Computed values

Calculations on amorphous MgO deposited on 3C-SiC with r2SCAN (remark: a learned potential made the glass; this method failed its lab check) yield an insulator density of 2.906 g/cc and an optical permittivity of the dielectric of 2.899.
Calculations on amorphous Nd$_{0.9}$In$_{0.1}$O$_{1.5}$ deposited on Ge with r2SCAN (remark: a learned potential made the glass; this method failed its lab check) yield an insulator density of 6.586 g/cc and an optical permittivity of the dielectric of 4.141.
Calculations on amorphous Be0.9Hf0.1O1.1 on GaN with r2SCAN (remark: a learned potential made the glass) yield an insulator density of 3.712 g/cc and an optical permittivity of the dielectric of 2.912.
With r2SCAN, we obtain for amorphous Zr$_{0.6}$La$_{0.4}$O$_{1.8}$ deposited on GaN (remark: a learned potential made the glass) an insulator density of 5.689 g/cc and an optical permittivity of the dielectric of 4.387.
With r2SCAN, we obtain for amorphous Y$_{0.6}$P$_{0.4}$O$_{1.9}$ deposited on 4H-SiC (remark: a learned potential made the glass) an insulator density of 3.871 g/cc and an optical permittivity of the dielectric of 2.956.
Calculations on amorphous Tm$_{0.9}$Ti$_{0.1}$O$_{1.55}$ deposited on GaN with r2SCAN (remark: a learned potential made the glass) yield an insulator density of 8.65 g/cc and an optical permittivity of the dielectric of 3.91.
Calculations on amorphous Ta$_{0.6}$Si$_{0.4}$O$_{2.3}$ deposited on In$_{2}$AsP with r2SCAN (remark: a learned potential made the glass; this method failed its lab check) yield an insulator density of 5.042 g/cc and an optical permittivity of the dielectric of 3.119.
With r2SCAN, we obtain for amorphous Hf$_{0.6}$La$_{0.4}$O$_{1.1}$N$_{0.47}$ deposited on GaN (remark: a learned potential made the glass) an insulator density of 7.926 g/cc and an optical permittivity of the dielectric of 4.847.
Calculations on amorphous Si$_{0.6}$Ho$_{0.4}$O$_{1.8}$ deposited on 1L MoTe$_{2}$ with r2SCAN (remark: a learned potential made the glass; this method failed its lab check) yield an insulator density of 4.749 g/cc and an optical permittivity of the dielectric of 2.756.
With r2SCAN, we obtain for amorphous Sn$_{0.9}$Zr$_{0.1}$O$_{2}$ deposited on 1L MoSe$_{2}$ (remark: a learned potential made the glass; this method failed its lab check) an insulator density of 5.885 g/cc and an optical permittivity of the dielectric of 3.958.